At the r2SCAN + spin-orbit coupling level, electrons in CaMgGe2O6 (C2/c) shows a maximum power factor divided by relaxation time at 300 K of 2.6 ×10¹⁰ W/(m K² s), a maximum power factor divided by relaxation time at 600 K of 7.2 ×10¹⁰ W/(m K² s) and a maximum power factor divided by relaxation time at 900 K of 13 ×10¹⁰ W/(m K² s).

According to r2SCAN + spin-orbit coupling, n-type conduction in chalcopyrite BeSnAs2 (remark: The undoped crystal's own electrons and holes change the coefficient by 10 μV/K or more up to 10¹⁸ per cm³ at 900 K, and the second set's often at heavier doping and lower temperature too. Those values hang on the gap, and on giving electrons and holes the same relaxation time. r2SCAN usually makes a gap too narrow. HSE06 gives these bands a gap of 1.22 eV) has a peak thermoelectric power factor per relaxation time at 300 K for a thermopower magnitude of 100 μV/K or more of 6.7 ×10¹⁰ W/(m K² s) and a peak thermoelectric power factor per relaxation time at 600 K for a thermopower magnitude of 100 μV/K or more of 51 ×10¹⁰ W/(m K² s).

At the HSE06 + spin-orbit coupling level, free holes in orthorhombic Ag2SnTe3 (No. 36) shows a maximum power factor divided by relaxation time at 300 K of 4.1 ×10¹⁰ W/(m K² s), a maximum power factor divided by relaxation time at 600 K of 13 ×10¹⁰ W/(m K² s) and a maximum power factor divided by relaxation time at 900 K of 22 ×10¹⁰ W/(m K² s).

According to r2SCAN + spin-orbit coupling, free holes in monoclinic Zr2TiSe6 (No. 12) (remark: The undoped crystal's own electrons and holes change the coefficient by 10 μV/K or more up to 10¹⁹ per cm³ at 300 K, up to 10²⁰ at 600 K and up to 10²⁰ at 900 K, and the second set's often at heavier doping and lower temperature too. Those values hang on the gap, and on giving electrons and holes the same relaxation time. r2SCAN usually makes a gap too narrow. HSE06 gives these bands a gap of 0.47 eV) has a peak thermoelectric power factor per relaxation time at 300 K for a thermopower magnitude of 100 μV/K or more of 7.5 ×10¹⁰ W/(m K² s).

At the r2SCAN + spin-orbit coupling level, free holes in orthorhombic Mg2OS (No. 59) shows a maximum power factor divided by relaxation time at 300 K of 18 ×10¹⁰ W/(m K² s), a maximum power factor divided by relaxation time at 600 K of 34 ×10¹⁰ W/(m K² s) and a maximum power factor divided by relaxation time at 900 K of 47 ×10¹⁰ W/(m K² s).

At the r2SCAN + spin-orbit coupling level, free holes in orthorhombic CsCeCuS3 (No. 63) (remark: The undoped crystal's own electrons and holes change the coefficient by 10 μV/K or more up to 10¹⁸ per cm³ at 600 K and up to 10¹⁹ at 900 K, and the second set's often at heavier doping and lower temperature too. Those values hang on the gap, and on giving electrons and holes the same relaxation time. r2SCAN usually makes a gap too narrow) shows a maximum power factor divided by relaxation time at 300 K of 7.1 ×10¹⁰ W/(m K² s), a maximum power factor divided by relaxation time at 600 K of 17 ×10¹⁰ W/(m K² s) and a maximum power factor divided by relaxation time at 900 K of 22 ×10¹⁰ W/(m K² s).

According to HSE06 + spin-orbit coupling, n-type conduction in tetragonal BaSr3Bi2O (No. 107) has a maximum power factor divided by relaxation time at 300 K of 2.5 ×10¹⁰ W/(m K² s), a maximum power factor divided by relaxation time at 600 K of 6.4 ×10¹⁰ W/(m K² s) and a maximum power factor divided by relaxation time at 900 K of 12 ×10¹⁰ W/(m K² s).

According to HSE06 + spin-orbit coupling, n-type conduction in orthorhombic phospham (No. 19) has a maximum power factor divided by relaxation time at 300 K of 10 ×10¹⁰ W/(m K² s), a maximum power factor divided by relaxation time at 600 K of 28 ×10¹⁰ W/(m K² s) and a maximum power factor divided by relaxation time at 900 K of 47 ×10¹⁰ W/(m K² s).

According to HSE06 + spin-orbit coupling, holes in beta-tridymite SiO2 (P63/mmc) has a maximum power factor divided by relaxation time at 300 K of 37 ×10¹⁰ W/(m K² s), a maximum power factor divided by relaxation time at 600 K of 58 ×10¹⁰ W/(m K² s) and a maximum power factor divided by relaxation time at 900 K of 67 ×10¹⁰ W/(m K² s).

At the HSE06 + spin-orbit coupling level, holes in MgHg3Se4 (P-43m) shows a maximum power factor divided by relaxation time at 300 K of 6.8 ×10¹⁰ W/(m K² s), a maximum power factor divided by relaxation time at 600 K of 27 ×10¹⁰ W/(m K² s) and a maximum power factor divided by relaxation time at 900 K of 53 ×10¹⁰ W/(m K² s).

At the r2SCAN + spin-orbit coupling level, free holes in alpha-zirconium oxyphosphate (No. 12) shows a maximum power factor divided by relaxation time at 300 K of 10 ×10¹⁰ W/(m K² s), a maximum power factor divided by relaxation time at 600 K of 18 ×10¹⁰ W/(m K² s) and a maximum power factor divided by relaxation time at 900 K of 21 ×10¹⁰ W/(m K² s).

According to HSE06 + spin-orbit coupling, n-type conduction in tetragonal BaSrCu2Se2F2 (No. 99) has a maximum power factor divided by relaxation time at 300 K of 5.0 ×10¹⁰ W/(m K² s), a maximum power factor divided by relaxation time at 600 K of 14 ×10¹⁰ W/(m K² s) and a maximum power factor divided by relaxation time at 900 K of 25 ×10¹⁰ W/(m K² s).

At the r2SCAN + spin-orbit coupling level, n-type conduction in monoclinic In2ThBr6 (No. 15) shows a maximum power factor divided by relaxation time at 300 K of 4.5 ×10¹⁰ W/(m K² s), a maximum power factor divided by relaxation time at 600 K of 4.5 ×10¹⁰ W/(m K² s) and a maximum power factor divided by relaxation time at 900 K of 4.3 ×10¹⁰ W/(m K² s).

At the HSE06 + spin-orbit coupling level, n-type conduction in monoclinic Pd2GeO6 (No. 12) shows a maximum power factor divided by relaxation time at 300 K of 8.4 ×10¹⁰ W/(m K² s), a maximum power factor divided by relaxation time at 600 K of 26 ×10¹⁰ W/(m K² s) and a maximum power factor divided by relaxation time at 900 K of 45 ×10¹⁰ W/(m K² s).

At the r2SCAN + spin-orbit coupling level, n-type conduction in orthorhombic Ca3ZnO4 (No. 65) shows a maximum power factor divided by relaxation time at 300 K of 2.5 ×10¹⁰ W/(m K² s), a maximum power factor divided by relaxation time at 600 K of 6.8 ×10¹⁰ W/(m K² s) and a maximum power factor divided by relaxation time at 900 K of 12 ×10¹⁰ W/(m K² s).

According to r2SCAN + spin-orbit coupling, n-type conduction in triclinic GaS2 (No. 2) has a peak thermoelectric power factor per relaxation time at 300 K for a thermopower magnitude of 100 μV/K or more of 7.3 ×10¹⁰ W/(m K² s).

According to HSE06 + spin-orbit coupling, free holes in rhombohedral SrAl2Sb2 (No. 166) has a maximum power factor divided by relaxation time at 300 K of 2.0 ×10¹⁰ W/(m K² s), a maximum power factor divided by relaxation time at 600 K of 5.5 ×10¹⁰ W/(m K² s) and a maximum power factor divided by relaxation time at 900 K of 10 ×10¹⁰ W/(m K² s).

According to HSE06 + spin-orbit coupling, n-type conduction in farringtonite trimagnesium phosphate has a maximum power factor divided by relaxation time at 300 K of 3.0 ×10¹⁰ W/(m K² s), a maximum power factor divided by relaxation time at 600 K of 8.3 ×10¹⁰ W/(m K² s) and a maximum power factor divided by relaxation time at 900 K of 15 ×10¹⁰ W/(m K² s).

At the HSE06 + spin-orbit coupling level, electrons in AgHgVO4 (C2) shows a maximum power factor divided by relaxation time at 300 K of 4.9 ×10¹⁰ W/(m K² s), a maximum power factor divided by relaxation time at 600 K of 13 ×10¹⁰ W/(m K² s) and a maximum power factor divided by relaxation time at 900 K of 18 ×10¹⁰ W/(m K² s).

At the r2SCAN + spin-orbit coupling level, free holes in monoclinic ZnH2Se2O8 (No. 14) (remark: The holes are so heavy that they may hop rather than move in bands, which the calculation assumes) shows a maximum power factor divided by relaxation time at 300 K of 13 ×10¹⁰ W/(m K² s) and a maximum power factor divided by relaxation time at 600 K of 15 ×10¹⁰ W/(m K² s).

According to r2SCAN + spin-orbit coupling, free holes in trigonal ScAlTeO6 (No. 163) has a maximum power factor divided by relaxation time at 300 K of 29 ×10¹⁰ W/(m K² s), a maximum power factor divided by relaxation time at 600 K of 40 ×10¹⁰ W/(m K² s) and a maximum power factor divided by relaxation time at 900 K of 42 ×10¹⁰ W/(m K² s).

According to r2SCAN + spin-orbit coupling, free holes in orthorhombic Rh8Zn5B4 (No. 65) (remark: The undoped crystal's own electrons and holes change the coefficient by 10 μV/K or more up to 10²¹ per cm³ at 300 K, up to 10²¹ at 600 K and up to 10²¹ at 900 K, and the second set's often at heavier doping and lower temperature too. Those values hang on the overlap, and on giving electrons and holes the same relaxation time. r2SCAN can close a real gap) has a maximum power factor divided by relaxation time at 300 K of 0.36 ×10¹⁰ W/(m K² s), a maximum power factor divided by relaxation time at 600 K of 1.5 ×10¹⁰ W/(m K² s) and a maximum power factor divided by relaxation time at 900 K of 2.4 ×10¹⁰ W/(m K² s).

At the HSE06 + spin-orbit coupling level, free holes in rhombohedral Ca3Si9B36C (No. 160) shows a maximum power factor divided by relaxation time at 300 K of 11 ×10¹⁰ W/(m K² s), a maximum power factor divided by relaxation time at 600 K of 19 ×10¹⁰ W/(m K² s) and a maximum power factor divided by relaxation time at 900 K of 24 ×10¹⁰ W/(m K² s).

According to r2SCAN + spin-orbit coupling, n-type conduction in B1 lead(II) sulfide (remark: The undoped crystal's own electrons and holes change the coefficient by 10 μV/K or more up to 10¹⁸ per cm³ at 300 K, up to 10¹⁹ at 600 K and up to 10¹⁹ at 900 K, and the second set's often at heavier doping and lower temperature too. Those values hang on the gap, and on giving electrons and holes the same relaxation time. r2SCAN usually makes a gap too narrow. HSE06 gives these bands a gap of 0.29 eV) has a peak thermoelectric power factor per relaxation time at 300 K for a thermopower magnitude of 100 μV/K or more of 4.1 ×10¹⁰ W/(m K² s), a peak thermoelectric power factor per relaxation time at 600 K for a thermopower magnitude of 100 μV/K or more of 16 ×10¹⁰ W/(m K² s) and a peak thermoelectric power factor per relaxation time at 900 K for a thermopower magnitude of 100 μV/K or more of 41 ×10¹⁰ W/(m K² s).

At the HSE06 + spin-orbit coupling level, free holes in rhombohedral Ag4Bi3InS8 (No. 166) shows a peak thermoelectric power factor per relaxation time at 300 K for a thermopower magnitude of 100 μV/K or more of 14 ×10¹⁰ W/(m K² s).

At the r2SCAN + spin-orbit coupling level, electrons in Pt(SO4)2 (C2/m) shows a maximum power factor divided by relaxation time at 300 K of 6.7 ×10¹⁰ W/(m K² s), a maximum power factor divided by relaxation time at 600 K of 11 ×10¹⁰ W/(m K² s) and a maximum power factor divided by relaxation time at 900 K of 12 ×10¹⁰ W/(m K² s).

According to HSE06 + spin-orbit coupling, electrons in BaCaMgSb2 (Cmc21) has a maximum power factor divided by relaxation time at 300 K of 3.5 ×10¹⁰ W/(m K² s), a maximum power factor divided by relaxation time at 600 K of 9.6 ×10¹⁰ W/(m K² s) and a maximum power factor divided by relaxation time at 900 K of 20 ×10¹⁰ W/(m K² s).

According to r2SCAN + spin-orbit coupling, free holes in hexagonal La3WO6(BO3) (No. 173) (remark: The holes are so heavy that they may hop rather than move in bands, which the calculation assumes) has a maximum power factor divided by relaxation time at 300 K of 8.2 ×10¹⁰ W/(m K² s), a maximum power factor divided by relaxation time at 600 K of 9.7 ×10¹⁰ W/(m K² s) and a maximum power factor divided by relaxation time at 900 K of 9.3 ×10¹⁰ W/(m K² s).

At the r2SCAN + spin-orbit coupling level, n-type conduction in 6R-lead(II) iodide (No. 166) shows a maximum power factor divided by relaxation time at 300 K of 6.1 ×10¹⁰ W/(m K² s), a maximum power factor divided by relaxation time at 600 K of 13 ×10¹⁰ W/(m K² s) and a maximum power factor divided by relaxation time at 900 K of 19 ×10¹⁰ W/(m K² s).

According to r2SCAN + spin-orbit coupling, n-type conduction in orthorhombic TiS5 (No. 63) (remark: The undoped crystal's own electrons and holes change the coefficient by 10 μV/K or more up to 10¹⁹ per cm³ at 300 K, up to 10²⁰ at 600 K and up to 10²⁰ at 900 K, and the second set's often at heavier doping and lower temperature too. Those values hang on the gap, and on giving electrons and holes the same relaxation time. r2SCAN usually makes a gap too narrow. HSE06 gives these bands a gap of 0.06 eV) has a peak thermoelectric power factor per relaxation time at 600 K for a thermopower magnitude of 100 μV/K or more of 21 ×10¹⁰ W/(m K² s) and a peak thermoelectric power factor per relaxation time at 900 K for a thermopower magnitude of 100 μV/K or more of 32 ×10¹⁰ W/(m K² s).

At the HSE06 + spin-orbit coupling level, free holes in rhombohedral Sr2Ti7O16 (No. 148) shows a maximum power factor divided by relaxation time at 300 K of 16 ×10¹⁰ W/(m K² s), a maximum power factor divided by relaxation time at 600 K of 29 ×10¹⁰ W/(m K² s) and a maximum power factor divided by relaxation time at 900 K of 33 ×10¹⁰ W/(m K² s).

At the HSE06 + spin-orbit coupling level, n-type conduction in monoclinic BiScO4 (No. 13) shows a maximum power factor divided by relaxation time at 300 K of 4.1 ×10¹⁰ W/(m K² s), a maximum power factor divided by relaxation time at 600 K of 14 ×10¹⁰ W/(m K² s) and a maximum power factor divided by relaxation time at 900 K of 27 ×10¹⁰ W/(m K² s).